infinite-layer LaNiO2, K_{La} defect, 1-in-8 replacement
functional: r²SCAN+rVV10
remark: doubtful
spin polarisation near the Fermi level: 12.73 %

Ba3Hf2O9V (P-3m1), Hf_{i}^× defect, 30-site supercell
functional: SOGGA
spin polarisation near the Fermi level: 63.69 %
net spin moment of the cell: 3.978 μB
largest spin moment on one atom: 1.809 μB